{"compound": "LiNi2O4", "space_group": "Imma", "method": "Boltzmann equation in r2SCAN+U", "wave-like tunneling fraction of the lattice thermal conductivity at 300 K from the Boltzmann transport equation with r2SCAN+U [%]": 1.41, "mean phonon Γ/ω at 300 K (r2SCAN+U BTE) [%]": 0.70}